Simulation summary

Crystal & Space group & Functional & Density [g/cm³] & Cohesive energy [eV/atom] & States at Fermi level [per eV per atom] \\
\hline
Ta₄CoP & P4/mcc, no. 124 & r2SCAN & 14.58 & 7.13 & 0.49 \\